Simulation summary

At the r2SCAN level, the 99Ru Mössbauer parameters of orthorhombic ScTi3Ru4 [Pmmm, orthorhombic] shows a site-averaged isomer shift δIS (rel. to Ru metal) of 0.00 mm/s.

At the r2SCAN level, the 99Ru Mössbauer spectrum of Y3Ru8B6 [Fmmm] shows a site-averaged isomer shift δIS (rel. to Ru metal) of -0.12 mm/s.

According to r2SCAN, the 99Ru Mössbauer parameters of orthorhombic Ru5PtAl6 [Immm, orthorhombic] has a site-averaged isomer shift δIS (rel. to Ru metal) of -0.43 mm/s.

According to r2SCAN, the 99Ru Mössbauer parameters of orthorhombic Nb5VRu6 [Immm, orthorhombic] has a site-averaged isomer shift δIS (rel. to Ru metal) of 0.05 mm/s.

According to r2SCAN, the 99Ru Mössbauer parameters of tetragonal Zr4VRu5 [P4/mmm, tetragonal] has a site-averaged isomer shift δIS (rel. to Ru metal) of -0.04 mm/s.

According to r2SCAN, the 99Ru Mössbauer spectrum of MgTa4Ru5 [P4/mmm] has a site-averaged isomer shift δIS (rel. to Ru metal) of -0.08 mm/s.

At the r2SCAN level, the 99Ru Mössbauer parameters of monoclinic CaLa3Ru [Cm, monoclinic] shows a site-averaged isomer shift δIS (rel. to Ru metal) of 0.27 mm/s.

According to r2SCAN, the 99Ru Mössbauer parameters of tetragonal CrRu5Si4 [P4/mmm, tetragonal] has a site-averaged isomer shift δIS (rel. to Ru metal) of -0.37 mm/s.